{"formula": "TcRu", "sg": "P-6m2", "xc": "r2SCAN", "cell volume V [Å³]": 27.64, "number of formula units Z": 1}
{"formula": "Bi2InSe4Cl", "sg": "C2/m", "xc": "r2SCAN+rVV10", "cell volume V [Å³]": 418.4, "number of formula units Z": 2, "volume per atom [Å³]": 26.15}
{"formula": "Zr2RhCu3Al2", "sg": "P3m1", "xc": "r2SCAN", "cell volume V (Z = 1) [Å³]": 125.3}
{"formula": "CaCdTi4O8", "sg": "Amm2", "xc": "HSE06", "cell volume V (28 atoms) [Å³]": 297.5}
{"formula": "Au4Cu3Hg", "sg": "I4/mmm", "xc": "MACE-MPA-0 (machine-learned potential)", "cell volume V (16 atoms) [Å³]": 261.5}
{"formula": "CsSbO3", "sg": "R-3", "xc": "r2SCAN+rVV10", "cell volume V (hexagonal axes) [Å³]": 555.3, "number of atoms in the cell": 30, "volume per atom [Å³]": 18.51}
{"formula": "Mn2Rh2Sb", "sg": "P-4m2", "xc": "r2SCAN", "cell volume V [Å³]": 306.4, "number of atoms in the cell": 20, "volume per atom [Å³]": 15.32}
{"formula": "CrS", "sg": "C2/c", "xc": "PET-OMATPES (a learned potential that was trained on r2SCAN), at its own relaxed structure and not DFT's", "remark": "in space group P6_3/mmc", "cell volume V (8 atoms) [Å³]": 133.7}
{"formula": "BaGeO3", "sg": "P2_12_12_1", "xc": "rigid-ion Morse (force field)", "cell volume V [Å³]": 352.4, "number of atoms in the cell": 20}
{"formula": "ZnHgSeTe", "sg": "Cm", "xc": "HISS", "cell volume V (16 atoms) [Å³]": 456.2, "volume per atom [Å³]": 28.52}
{"formula": "BiP", "sg": "P6_3mc", "xc": "r2SCAN", "cell volume V (Z = 2) [Å³]": 112.9}
{"formula": "K2CeW3O12", "sg": "R-3m", "xc": "r2SCAN", "cell volume V (hexagonal axes, 54 atoms) [Å³]": 888.8}
{"formula": "LaAlGe", "sg": "P-6m2", "xc": "HISS", "cell volume V (Z = 1) [Å³]": 69.97, "volume per atom [Å³]": 23.32}
{"formula": "CuGaO", "sg": "C2/m", "xc": "r2SCAN", "cell volume V [Å³]": 1104, "number of formula units Z": 32}
{"formula": "Ga3AlP4", "sg": "R3m", "xc": "GFN1-xTB (tight binding)", "cell volume V (hexagonal axes) [Å³]": 532.9, "number of formula units Z": 3, "volume per atom [Å³]": 22.20}
{"formula": "PoAlGaO4", "sg": "I-4m2", "xc": "PBEsol", "cell volume V [Å³]": 265.6, "number of formula units Z": 2}
{"formula": "HgSiF6", "sg": "P4/mmm", "xc": "LDA", "cell volume V [Å³]": 139.1, "number of formula units Z": 1}
{"formula": "CoMn7", "sg": "Fm-3m", "xc": "r2SCAN+rVV10", "remark": "not the ground state; doubtful", "cell volume V (Z = 4) [Å³]": 329.0, "volume per atom [Å³]": 10.28}
{"formula": "SrLaRu2Si2", "sg": "P4mm", "xc": "PET-OMAD-S (machine-learned potential)", "cell volume V [Å³]": 127.3, "number of formula units Z": 1, "volume per atom [Å³]": 21.22}
{"formula": "Hf2C", "sg": "P-3m1", "xc": "PBEsol", "cell volume V (3 atoms) [Å³]": 48.19, "volume per atom [Å³]": 16.06}
{"formula": "Sc4PdGa3", "sg": "P4/mmm", "xc": "PET-OMat-S (machine-learned potential)", "cell volume V [Å³]": 150.3, "number of atoms in the cell": 8, "volume per atom [Å³]": 18.79}
{"formula": "TiRuO3", "sg": "Cc", "xc": "r2SCAN", "cell volume V [Å³]": 205.7, "number of formula units Z": 4, "volume per atom [Å³]": 10.29}
{"formula": "Y3Au2Al", "sg": "P4/mmm", "xc": "r2SCAN", "cell volume V (6 atoms) [Å³]": 139.6}
{"formula": "Ni5PtAl2", "sg": "I4/mmm", "xc": "EAM (force field)", "cell volume V [Å³]": 198.8, "number of atoms in the cell": 16}
{"formula": "Ca3Ni2Zn2P4", "sg": "P-3m1", "xc": "r2SCAN", "cell volume V (Z = 1) [Å³]": 200.3, "volume per atom [Å³]": 18.21}
{"formula": "SrGa2", "sg": "I4_1/amd", "xc": "PBE", "cell volume V (Z = 4) [Å³]": 309.6}
{"formula": "ordered Hg0.5Cd0.5Te", "sg": "P-4m2", "xc": "PBE", "cell volume V (4 atoms) [Å³]": 145.4}
{"formula": "HfBeSi", "sg": "P6_3/mmc", "xc": "PBEsol", "cell volume V (6 atoms) [Å³]": 82.80}
{"formula": "OsPtAl2", "sg": "P4/mmm", "xc": "r2SCAN", "cell volume V (Z = 1) [Å³]": 54.80}
{"formula": "Tl7Sm6GaSe14", "sg": "R-3", "xc": "r2SCAN+rVV10", "cell volume V (hexagonal axes, 84 atoms) [Å³]": 2438, "volume per atom [Å³]": 29.02}
{"formula": "L12 Fe3Pd", "xc": "MEAM (force field)", "cell volume V [Å³]": 50.99, "number of formula units Z": 1}
{"formula": "r-BN", "xc": "rev-vdW-DF2", "cell volume V (hexagonal axes, 6 atoms) [Å³]": 53.41, "volume per atom [Å³]": 8.901}